DFT results

stannite-type Cu2Se4SnZn, missing Zn atom (VZn) by r2SCAN with HSE06 band edges (remark: further charges may be stable) → (-2/-1) defect level above the top of the valence band 0.20 eV, (-2/-1) defect level below the bottom of the conduction band 0.40 eV
BaP3Pt2 [P21/c, #14], neutral missing Ba atom (VBa), Ba-rich conditions by r2SCAN meta-GGA → unrelaxed formation energy E_f 4.74 eV, total magnetic moment change ΔM 0.0 Bohr magnetons
Al5Co4Mo [P4/mmm, #123], ε_biax = -1.2% in the (001) plane by optPBE-vdW → average volume per atom 12.4 Å3/atom
Ru2Se7Sr3 [I4/mmm, #139] by GAM → E_f -0.56 eV/atom